First-principles data

r²SCAN gives tetragonal Ni4VZr4P4 (I4/m) a bulk modulus B0 of 187 GPa.
r²SCAN predicts that G-La2Si2O7 has an elastic shear modulus of 41.2 GPa, an E of 107 GPa, a Poisson ratio of 0.30, a calculated density of 4.69 g/cm3, a bulk modulus of elasticity of 86.3 GPa and a universal elastic anisotropy index of 0.48. As measured, it has a density of 4.85 g/cm³ (monoclinic).
r2SCAN+SOC gives triclinic C13H8AgF3N2O3S2 (P-1) a r²SCAN bandgap including SOC of 2.49 eV.
r²SCAN predicts that rhombohedral ScKO2 (R-3m) has an electron polaron coupling constant α of 2.70, an electron-polaron binding energy Eb of 200 meV, a polaron mass for electrons of 1.5 m0, a hole Fröhlich coupling constant of 3.67, a binding energy of the hole polaron of 272 meV and a hole effective mass including the polaron correction of 4.5 m0.